Calculated properties

Formula; Space group; Method; Remark; net magnetization [μ_B/atom]
Heusler Ba₂HgSn; -; DFT-PBE; -; 0.00
C15 lanthanum dialuminide; -; DFT-PBE; -; 0.00
Pt₂Be; I4/mmm, no. 139; DFT-r2SCAN; -; 0.00
LiTiCo2; Fm-3m; DFT-r2SCAN; the magnetic order is undecided; 0.00